DFT results

compound, space group, functional, remark, result
HfTa2Te6, #12, rev-vdW-DF2, -, unit cell volume (18 atoms) 496.1 Å³; volume per atom 27.56 Å³
MnIr2Al3, P4/mmm, HSE06, doubtful: it relaxed to a cell whose proportions differ from the given one's by over 8%, unit cell volume (6 atoms) 83.29 Å³
In3S2, R-3m, r2SCAN, -, "unit cell volume (hexagonal axes, 15 atoms) 372.5 Å³"
SrCaZr2O6, P4/mmm, PBE, -, unit cell volume (10 atoms) 144.0 Å³
vacancy-ordered double perovskite cesium hexachlorostannate, -, LDA, -, unit cell volume (36 atoms) 963.5 Å³
D03 AlV3, -, PET-OMAD-S (machine-learned potential), -, unit cell volume 215.0 Å³; number of formula units Z 4
BaFe2P2, I4/mmm, PBEsol, -, unit cell volume 174.1 Å³; number of atoms in the cell 10
KNb4O6, #123, r2SCAN, -, unit cell volume 141.9 Å³; number of atoms in the cell 11
BaCo2O7Si2, #15, r²SCAN+U, -, unit cell volume 1277 Å³; number of atoms in the cell 96
CaCd2Cl6, #12, r2SCAN, -, unit cell volume 486.4 Å³; number of formula units Z 2; volume per atom 27.02 Å³
Ag5Ba2SSbSe5, #8, r2SCAN, -, unit cell volume 715.7 Å³; number of formula units Z 2
Ag8MnGa7O16, C2/m, r2SCAN, -, unit cell volume (64 atoms) 769.3 Å³
N24P7SbZn16, #6, r²SCANh, -, unit cell volume 512.6 Å³; number of atoms in the cell 48; volume per atom 10.68 Å³
CoCsFeO4, #82, r2SCAN, -, unit cell volume (14 atoms) 282.7 Å³; volume per atom 20.19 Å³
zinc-blende AlP, F-43m, r²SCAN+D4, -, unit cell volume (Z = 4) 163.0 Å³
FePt4, #87, SevenNet-l3i5 (machine-learned potential), -, unit cell volume 148.2 Å³; number of atoms in the cell 10
Al3C, #11, r2SCAN, -, unit cell volume 1107 Å³; number of atoms in the cell 80
Pd3S5Se, #146, rev-vdW-DF2, -, unit cell volume (hexagonal axes) 476.0 Å³; number of formula units Z 3
Mn6Co5Pt, Immm, r2SCAN, -, unit cell volume (24 atoms) 290.6 Å³
Ge2Na2Ni2O7, #40, PBE+U, -, unit cell volume (52 atoms) 711.9 Å³
CdO4Sc2, #63, r2SCAN, -, unit cell volume (Z = 4) 328.7 Å³
Al6AsN4P, #156, r2SCAN, -, unit cell volume (12 atoms) 162.4 Å³
NbPtSe4, #10, rVV10, -, unit cell volume (Z = 1) 140.3 Å³
Ca5P4, #64, r2SCAN, -, unit cell volume (36 atoms) 842.0 Å³; volume per atom 23.39 Å³
N5TaV4, #187, r2SCAN, -, unit cell volume (Z = 1) 90.00 Å³
As2BeNaZn, #12, r2SCAN, -, unit cell volume (Z = 4) 365.6 Å³
germanium-I, -, LDA, -, unit cell volume (8 atoms) 174.8 Å³
Li3CoO4, P2/c, r²SCAN+U+rVV10, -, unit cell volume 127.4 Å³; number of formula units Z 2; volume per atom 7.960 Å³
Al2Au2Y, #139, r²SCAN+SOC, -, unit cell volume (10 atoms) 195.2 Å³; volume per atom 19.52 Å³
Ti5(CN2)N5, P4/mmm, r2SCAN, -, unit cell volume (Z = 1) 132.5 Å³
Br2Cs2HfI4, #44, r²SCAN+rVV10, -, unit cell volume (Z = 2) 733.5 Å³
CoCu2Se4Si, #121, PBEsol, -, unit cell volume 319.3 Å³; number of formula units Z 2; volume per atom 19.95 Å³